DFT results

DFT-PBEsol predicts that the (100) surface of AgNi2GaF8 in Cmmm (10.0 Å film) has a surface formation energy of 0.5 J m-2.
DFT-r2SCAN predicts that In2Ga3 in Fdd2 has an In 5s partial density of states at the Fermi level per eV per In atom of 0.11, an In 5p partial density of states at the Fermi level per eV per In atom of 0.25, a Ga 4s partial density of states at the Fermi level per eV per Ga atom of 0.089 and a Ga 4p partial density of states at the Fermi level per eV per Ga atom of 0.28.
r2SCAN+rVV10 with HSE06 band edges gives a SiH/WSe2 van der Waals heterostructure (remark: this method failed a lab check: barrier for holes) a valence band offset E_v(WSe2) − E_v(SiH) of 0.296 eV.
r2SCAN+rVV10 with HSE06 band edges predicts that a tetragonal YSi2(101) contact to hexagonal Si3N4(10-10) (remark: this method failed a lab check: a barrier's change between two metals on one substrate) has a φ_Bn of 3.70 eV and a φ_Bp of 2.10 eV.
HSE06+SOC predicts that positive charge carriers (holes) in KCaP3O9 in P-6c2 has a maximum S²σ/τ at 300 K of 11 ×10¹⁰ W/(m K² s), a maximum S²σ/τ at 600 K of 15 ×10¹⁰ W/(m K² s) and a maximum S²σ/τ at 900 K of 15 ×10¹⁰ W/(m K² s).
PBEsol+DMFT predicts that a neutral titanium vacancy defect (next to 6 Co and 2 Ti) in Ti4Co3 in R-3 (cell size N_atoms = 28) has a largest paramagnetic-state d-shell local moment at long times of 0.308 Bohr magnetons and a largest instantaneous d-electron local moment of 1.666 Bohr magnetons.
r2SCAN+rVV10 predicts that InSb3S6 in Cmc21 has an enthalpy of formation of -0.3 eV atom⁻¹.
PET-OMAD-S (machine-learned potential) predicts that Hg2Zn3SSe4 in R3m (+3.6% biaxial (11-20) strain at constant perpendicular cell length) (remark: without LO-TO splitting) has a maximum zone-center phonon frequency (no LO-TO splitting) of 273 cm^-1.
r2SCAN+rVV10 gives ZrO2–BaO glass (62 mol% ZrO2, 38 mol% BaO) (remark: a learned potential made the glass) an optical dielectric constant of 3.85 and a static dielectric constant ε_0 of 18.4.
B1WC gives AgAlSnS4 in I-4 (biaxial ε_∥ = +1.6%, (001) plane) a computed lowest direct bandgap of 2.810 eV.
DFT-r2SCAN gives TiNbCu2Ge4 in P4mm a 4s orbital population per Ge atom (occupied states) of 1.4, an E_F-referenced center of mass of the occupied Ge 4s partial DOS of -9.13 eV, a 4p orbital population per Ge atom (occupied states) of 2.9 and an E_F-referenced center of mass of the occupied Ge 4p partial DOS of -3.78 eV.
DFT-HSE06 predicts that K2TlTiBr6 in P-1 has a largest absolute integrated magnetization in any Ti atomic sphere of 0.87 Bohr magnetons.